Computed values

Within r²SCAN, NaV2HO2 (P-3m1) is found to have a magnetization M of 0.0 Bohr magnetons per atom.
Within r²SCAN, cubic CdKSb (P213) is found to have a magnetization M of 0.0 Bohr magnetons per atom.
tetragonal CsP3Zn4 (P4/mmm) was studied in r²SCAN, where its magnetization M equals 0.0 Bohr magnetons per atom.
Within GGA-PBE, triclinic Br10CoY6 (P-1) (uniaxial ε_[100] = -3%, ε⊥ = 0) is found to have a magnetization M of 0.1 Bohr magnetons per atom.
Within r2SCAN+rVV10, monoclinic cadmium hydroxide bromide (Cd(OH)Br) (C2/m) is found to have a magnetization M of 0.0 Bohr magnetons per atom.
Within r2SCAN+U, orthorhombic B3Cr2O8 (I212121) (remark: the magnetic order is undecided) is found to have a magnetization M of 0.0 Bohr magnetons per atom.
tetragonal F2Rb (I4/mmm) was studied in r²SCAN, where its magnetization M equals 0.0 Bohr magnetons per atom.
orthorhombic potassium difluorophosphate (KPO2F2) (Pnma) was studied in r2SCAN+rVV10, where its magnetization M equals 0.0 Bohr magnetons per atom.
trigonal LaN2Sr2 (P-3m1) was studied in r2SCAN+rVV10, where its magnetization M equals 0.0 Bohr magnetons per atom.
orthorhombic lead(II) carbonate (PbCO3) (Pmmn) was studied in r2SCAN+rVV10, where its magnetization M equals 0.0 Bohr magnetons per atom.
Within r²SCAN, tetragonal Ca2CuH6 (I4/mmm) is found to have a magnetization M of 0.0 Bohr magnetons per atom.
RaCdSnTe4 (I-4) was studied in r2SCAN+rVV10, where its magnetization M equals 0.0 Bohr magnetons per atom.
ZrV2H3 (R3m) was studied in r²SCAN (remark: the magnetic order is undecided), where its magnetization M equals 0.0 Bohr magnetons per atom.
Within r2SCAN+D4, orthorhombic As2Cl2O3Zn (P212121) is found to have a magnetization M of 0.0 Bohr magnetons per atom.
Within r2SCAN+rVV10, rhombohedral Cl6Cu2Pt (R-3) is found to have a magnetization M of 0.0 Bohr magnetons per atom.
Within r²SCAN, tetragonal Al4CuPd (P4/mmm) is found to have a magnetization M of 0.0 Bohr magnetons per atom.
monoclinic Ba2Bi2O2Te3 (C2/m) was studied in r2SCAN+rVV10, where its magnetization M equals 0.0 Bohr magnetons per atom.
Within r2SCAN+rVV10, Li2MgI4 (Pmn21) is found to have a magnetization M of 0.0 Bohr magnetons per atom.
Within GGA-PBE, orthorhombic antiperovskite Ca3OSi (Pnma) is found to have a magnetization M of 0.0 Bohr magnetons per atom.
monoclinic Ca4LaRu (C2/c) was studied in r²SCAN, where its magnetization M equals 0.0 Bohr magnetons per atom.
Within r²SCAN, rhombohedral KO3Ru (R-3m) is found to have a magnetization M of 0.0 Bohr magnetons per atom.
Within HSE, cubic AgLiTe (F-43m) is found to have a magnetization M of 0.0 Bohr magnetons per atom.
La3SbSe2 (I4/mmm) was studied in r2SCAN+rVV10, where its magnetization M equals 0.0 Bohr magnetons per atom.
C15 CaIr2 (Fd-3m) was studied in r²SCAN, where its magnetization M equals 0.1 Bohr magnetons per atom.